Simulation summary

trititanium pentaoxide (Ti3O5) (Cm) / r²SCAN+U / unit cell volume: 378.9 Å³ / number of atoms in the cell: 32
Hg3Zn4Se7 (I-4m2) / DFT (r2SCAN) / unit cell volume: 712.5 Å³ / number of formula units Z: 2
HgZn2Se3 (Immm) / DFT (PBEsol) / unit cell volume: 239.9 Å³ / number of atoms in the cell: 12 / volume per atom: 19.99 Å³
Ta (Fm-3m) / SevenNet-l3i5 (machine-learned potential) / unit cell volume: 75.39 Å³ / number of atoms in the cell: 4
Gd2CSe (R-3m) / DFT (PBE) / unit cell volume (hexagonal axes): 251.9 Å³ / number of formula units Z: 3
In4As3Sb (P3m1) / DFT (PBE) / unit cell volume: 250.2 Å³ / number of formula units Z: 1
YTiTa2O8 (I-4) / MACE-MPA-0 (machine-learned potential) / unit cell volume (24 atoms): 273.6 Å³ / volume per atom: 11.40 Å³
Al3P2As (P3m1) / SevenNet-l3i5 (machine-learned potential) / unit cell volume (Z = 1): 129.6 Å³
Pb6Sn2Se3Te5 (Amm2) / DFT (PBEsol) / unit cell volume (32 atoms): 990.3 Å³
Mg2Zn2S2SeTe (Pm) / PET-OMat-S (machine-learned potential) / unit cell volume: 199.0 Å³ / number of formula units Z: 1
Cs2GeI4 (I4/mmm) / hybrid DFT (HSE06) / unit cell volume: 674.4 Å³ / number of atoms in the cell: 14 / volume per atom: 48.17 Å³
Hf4Ta4SiGe3 (Amm2) / HSE03 / unit cell volume: 436.2 Å³ / number of formula units Z: 2 / volume per atom: 18.17 Å³